Simulation summary

At the DFT-r2SCAN level, Pd₅SnSi (P4/mmm) shows a conventional cell volume (7 atoms) of 109.5 Å³.

At the r2SCAN+rVV10 level, AuAl₂TiS₅ (Pm) shows a conventional cell volume (Z = 8) of 1382 Å³ and a volume per atom of 19.20 Å³.

According to DFT-HSE06, PbIn15O24 (R-3) has a conventional cell volume (hexagonal axes, 240 atoms) of 3173 Å³ and a volume per atom of 13.22 Å³.

According to DFT-r2SCAN, Ca2Mg(BO3)2 (C2/m) has a conventional cell volume (22 atoms) of 227.3 Å³ and a volume per atom of 10.33 Å³.

According to PET-MAD-S 1.6 (machine-learned potential), YRu2P2 (I4/mmm) has a conventional cell volume of 155.4 Å³, a number of formula units Z of 2 and a volume per atom of 15.54 Å³.

According to PET-OMat-S (machine-learned potential), Ti₄C₂SbAs (P6̄m2) has a conventional cell volume (Z = 1) of 113.6 Å³ and a volume per atom of 14.20 Å³.

According to DFT (LDA), rocksalt boron nitride has a conventional cell volume of 41.51 Å³ and a number of atoms in the cell of 8.

At the DFT-HSE06 level, Ca₄Cu₄Sb₃As (I4mm) shows a conventional cell volume of 537.7 Å³, a number of formula units Z of 2 and a volume per atom of 22.40 Å³.

According to r2SCAN+D3(BJ), Sn3Se4Te2 (P-3m1) has a conventional cell volume of 254.4 Å³, a number of formula units Z of 1 and a volume per atom of 28.26 Å³.

At the r2SCAN+U level, MgFeO₂ (Pmmn) shows a conventional cell volume (Z = 2) of 78.08 Å³.

According to DFT-r2SCAN, LuY₂H₄ (Immm) has a conventional cell volume (Z = 2) of 205.5 Å³.

According to PET-OMAD-S (machine-learned potential), In₆GaN₆Sb (R3m) has a conventional cell volume (hexagonal axes) of 714.7 Å³ and a number of formula units Z of 3.

At the DFT-r2SCAN level, Sc2IrPt3Si4 (P-4m2) shows a conventional cell volume (10 atoms) of 160.3 Å³.

According to SevenNet-0 (machine-learned potential), ZrMo₂B₄ (Immm) has a conventional cell volume of 143.9 Å³ and a number of formula units Z of 2.

According to DFT-r2SCAN, AgBiCd₂S₄ (Cmmm) has a conventional cell volume of 339.7 Å³ and a number of formula units Z of 2.

At the DFT (LDA) level, Sc₂Bi₃Sb₃S₁₂ (R3) shows a conventional cell volume (hexagonal axes) of 1487 Å³ and a number of formula units Z of 3.

At the PET-OMat-S (machine-learned potential) level, Ba₂WCuO₆ (I4/mmm) shows a conventional cell volume (Z = 2) of 282.5 Å³ and a volume per atom of 14.13 Å³.

According to DFT-r2SCAN, Ag₂SnTe₂S (Cmc2₁) has a conventional cell volume (Z = 4) of 724.1 Å³ and a volume per atom of 30.17 Å³.

According to DFT-r2SCAN, FeGa₂Sn (P4/nmm) has a conventional cell volume of 1424 Å³ and a number of formula units Z of 20.

According to OFR2, LaAlO (P4/nmm) has a conventional cell volume (6 atoms) of 132.1 Å³.

According to r2SCAN+SOC, TiPd₇ (Fm3̄m) has a conventional cell volume (Z = 4) of 475.9 Å³.

According to DFT-PBE, VO₂ (vanadium(IV) oxide) (P4₂/nmc) has a conventional cell volume (Z = 2) of 85.86 Å³.

At the DFT-PBEsol level, Ti₄RuFe₃ (P4/mmm) shows a conventional cell volume (Z = 1) of 102.9 Å³.

At the DFT-r2SCAN level, Cd₂SnSiBi₄ (I4̄) shows a conventional cell volume of 574.6 Å³ and a number of atoms in the cell of 16.

According to DFT-r2SCAN, LiReF6 (R-3) has a conventional cell volume (hexagonal axes) of 303.1 Å³ and a number of atoms in the cell of 24.

According to HISS, Cu₂In₂S₃Te (C2) has a conventional cell volume of 372.2 Å³ and a number of atoms in the cell of 16.

According to DFT-HSE06, Zr₂N₂Se (I4/mmm) has a conventional cell volume of 160.3 Å³ and a number of atoms in the cell of 10.

At the r2SCAN+rVV10 level, erniggliite (Tl₂SnAs₂S₆) shows a conventional cell volume of 276.8 Å³, a number of formula units Z of 1 and a volume per atom of 25.16 Å³.

According to DFT-PBEsol, Sr4CaSnS6 (C2/m) has a conventional cell volume of 615.4 Å³, a number of atoms in the cell of 24 and a volume per atom of 25.64 Å³.

At the rev-vdW-DF2 level, SnTaTe4 (P-6m2) shows a conventional cell volume of 175.3 Å³ and a number of atoms in the cell of 6.

According to DFT-r2SCAN, ScNbFe₄ (F4̄3m) has a conventional cell volume (24 atoms) of 337.6 Å³.

According to DFT-PBEsol, MnFeSi (P6₃/mmc) has a conventional cell volume (Z = 2) of 66.30 Å³ and a volume per atom of 11.05 Å³.